First-principles data

Tm2NiAs2 (P6_3/mmc, #194), electron transport by r²SCAN with spin–orbit coupling (remark: The undoped crystal's own electrons and holes change the coefficient by 10 μV/K or more up to 10²¹ per cm³ at 300 K, up to 10²¹ at 600 K and up to 10²¹ at 900 K, and the second set's often at heavier doping and lower temperature too. Those values hang on the overlap, and on giving electrons and holes the same relaxation time. r2SCAN can close a real gap. In the DFT code and without spin-orbit coupling, HSE06 gives these bands no gap) → peak relaxation-time-normalized power factor at 300 K 3.7 ×10¹⁰ W/(m K² s), peak relaxation-time-normalized power factor at 600 K 9.2 ×10¹⁰ W/(m K² s), peak relaxation-time-normalized power factor at 900 K 14 ×10¹⁰ W/(m K² s)
Ag4ZnAl2 (R-3m, #166) by r2SCAN meta-GGA → elastic stiffness C11 148 GPa, elastic stiffness C12 81.4 GPa, elastic stiffness C13 60.8 GPa, elastic stiffness C33 137 GPa, elastic stiffness C44 16.4 GPa, elastic stiffness C14 -16.6 GPa
ordered Ta0.5Nb0.5Se4 (P422, #89), (100) facet, t_film = 17.6 Å by r2SCAN meta-GGA → average nearest-neighbor distance ⟨dNN⟩ 2.570 Å, vertical distance between the film's topmost and bottommost nuclei 15.78 Å, shortest nearest-neighbor distance 2.502 Å
MgAl2GeN4 (I-42m, #121), biaxially strained by -1.5% in the (100) plane by PBEsol on HSE06 bands with spin–orbit coupling → spherically averaged electron mobility μn (300 K) 394.9 cm²/(V s), average electron mobility in the strained plane at 300 K 365.9 cm²/(V s), electron mobility μe normal to the strain plane at 300 K 452.7 cm²/(V s)